{"formula": "HfMnRuIr", "sg": "F-43m", "xc": "r2SCAN with spin–orbit coupling", "orbital moments (spins along a, Mn) [μB]": 0.036, "orbital moments (spins along a, Ru) [μB]": -0.018, "orbital moments (spins along a, Ir) [μB]": 0.012}
{"formula": "Ca3Ir2Ge2", "sg": "Pbcm", "xc": "r²SCAN", "states at the Fermi level [per eV per atom]": 0.32}
{"formula": "Mn3.75Zr1.25Si3", "sg": "P63/mcm", "case": "randomly substituted solid solution", "xc": "r²SCAN", "formation energy [eV/atom]": -0.39}
{"formula": "KZnIn6", "sg": "P4/mmm", "xc": "r²SCAN", "absorption of a small sphere in water (400 to 700 nm) [μm²/μm³]": 13, "absorption of a small sphere in water (700 to 1350 nm) [μm²/μm³]": 3.1}
{"formula": "ZnAl2Te2Se2", "sg": "P1", "xc": "r2SCAN+rVV10", "remark": "without LO-TO splitting", "highest zone-center phonon [cm-1]": 364}
{"formula": "Fr2PuO2Cl4", "sg": "C2/m", "xc": "r2SCAN+rVV10 shifted to the HSE06 gap", "onset of direct absorption at 1 per μm [eV]": 2.95, "theoretical onset above band gap [eV]": 0.17, "onset of direct absorption at 10 per μm [eV]": 3.69, "direct absorption at 589 nm [per μm]": 0.00, "efficiency of an ideal solar cell 0.5 μm thick by direct absorption [%]": 3.3}
{"formula": "Ca2AgIn", "sg": "Pmma", "xc": "r²SCAN", "absorption of a small sphere in water (400 to 700 nm) [μm²/μm³]": 32, "absorption of a small sphere in water (700 to 1350 nm) [μm²/μm³]": 5.8}
{"formula": "Gd3CuSnS7", "sg": "P63", "observed": "density 5.69 g/cm³ (hexagonal, calculated from X-ray cell)", "xc": "r²SCAN", "shear modulus [GPa]": 29.5, "Young's modulus [GPa]": 76.2, "Poisson ratio": 0.29, "density [g/cm³]": 5.57, "hydrostatic bulk modulus [GPa]": 60.6, "universal anisotropy index": 0.61}
{"formula": "Ta8Co", "sg": "I4/mmm", "xc": "optB88-vdW", "density of states within about 0.2 eV of the Fermi level [states/eV per atom]": 0.929}
{"formula": "NaOH", "sg": "P21/m", "xc": "r2SCAN+rVV10", "quadrupole coupling size (O) [MHz]": 8.58, "highest NQR line (O) [MHz]": 2.57, "field gradient Vzz (H) [×10²¹ V/m²]": 4.52, "field gradient's asymmetry (H)": 0.00, "quadrupole coupling size (H) [MHz]": 0.312, "highest NQR line (H) [MHz]": 0.234}
{"formula": "NaLiCdO2", "sg": "P3m1", "xc": "AM05", "volume [Å³/atom]": 12.7}
{"formula": "YTi2", "sg": "Cmcm", "xc": "r²SCAN", "mean interband ε2 from 800 to 2500 nm": 35}